Computed values

orthorhombic LiReO<sub>2</sub>F<sub>4</sub> (C222<sub>1</sub>, no. 20); r²SCAN; magnetic moment 0.00 μB/formula unit
cubic LaNi<sub>4</sub>Zn (F-43m, no. 216); r²SCAN; magnetic moment 0.77 μB per formula unit